Ba2BiInS5 (Cmc21) was studied in r²SCAN+rVV10, where its unit cell volume (36 atoms) equals 978.5 Å³.